Simulation summary

We ran r²SCAN+D3 on ZrIr (Pm-3m) and found that its spin moment of Ir is 0.00 μB.